Computed values

Compound	Space group	System	Functional	Result	observed
cubic BaF2	Fm-3m	-	PBE	bulk modulus 54 GPa	bulk modulus 58.38 GPa (fluorite, single crystal, 298 K, adiabatic, from single-crystal constants, ultrasonic pulse)
Au2 Ba1	P6/mmm	biaxially strained by +0.5% in the (10-10) plane	MACE-MPA-0 (machine-learned potential)	energy relative to the unstrained cell 0.223 meV/atom; mean in-plane stress, positive in tension 0.241 GPa	-